{"formula": "Cd2SeTe", "sg": "P-4m2", "xc": "PET-OMat-S (machine-learned potential)", "unit-cell volume (4 atoms) [Å³]": 132.2}
{"formula": "TiSTe", "sg": "P6₃mc, hexagonal", "xc": "LDA", "cell volume (6 atoms) [Å³]": 127.6}
{"formula": "GeSi₄C₅", "sg": "I4̄m2, tetragonal", "xc": "r²SCAN", "unit cell volume (20 atoms) [Å³]": 212.7}
{"formula": "Ru₆Cu₂IrCo₆", "sg": "Cm, monoclinic", "xc": "PET-OMat-S (machine-learned potential)", "remark": "not the ground state", "volume of the conventional unit cell (Z = 2) [Å³]": 377.2}
{"formula": "WCoB", "sg": "Pnma, orthorhombic", "xc": "r²SCAN", "conventional cell volume [Å³]": 121.0, "number of atoms in the cell": 12, "volume per atom [Å³]": 10.08}
{"formula": "Mn₃Cu₅", "sg": "P2/m, monoclinic", "xc": "MACE-MPA-0 (machine-learned potential)", "unit cell volume [Å³]": 103.4, "number of atoms in the cell": 8}
{"formula": "Sr₂ZnO₂Cl₂", "sg": "C2/m, monoclinic", "xc": "GGA-PBEsol", "unit-cell volume [Å³]": 278.4, "number of formula units Z": 2}
{"formula": "RuCoB₂", "sg": "P2₁/m, monoclinic", "xc": "SCAN", "volume of the unit cell [Å³]": 68.70, "number of formula units Z": 2, "volume per atom [Å³]": 8.587}